| formula | symmetry | theory | result |
|---|---|---|---|
| Hg2TiV2S6 | C2/m, #12 | r2SCAN+rVV10 | shortest V–S distance 2.36 Å; shortest Ti–S distance 2.38 Å; shortest Hg–Hg distance 2.86 Å |
| D0a Cu3Al | - | r²SCAN | shortest Cu–Cu distance 2.56 Å; shortest Cu–Al distance 2.57 Å |